Simulation summary

Compound & Symmetry & System & Theory & Cleaving energy [J/m^2] \\
\hline
Mo2 S4 Te2 W1 & No. 8 & 2D form, 2 layers & PET-OMat-S+D3(BJ) (machine-learned potential) & 0.58 \\
As1 S1 Si1 & No. 2 & 2D form, 4 layers & MACE-MPA-0+D3(BJ) (machine-learned potential) & 0.29 \\
S4 Se6 Sn3 Ti2 & No. 8 & 2D form, 2 layers & r2SCAN+D3(BJ) & 0.35 \\
W2S3Te & C2/m & sheet, 3 layers & PET-MAD-S 1.6+D3(BJ) (machine-learned potential) & 0.48 \\
Pt3TeS2Se3 & Cm & sheet, 1 layer & rVV10 & 0.49 \\
SnS2 & R-3m & sheet, 1 layer & PET-OMAD-S+D3(BJ) (machine-learned potential) & 0.49 \\
S1 Se7 Sn3 Ta1 & No. 6 & 2D form, 2 layers & rVV10 & 0.39 \\
VOF2 & Imm2 & sheet, 2 layers & MACE-MPA-0+D3(BJ) (machine-learned potential) & 0.26 \\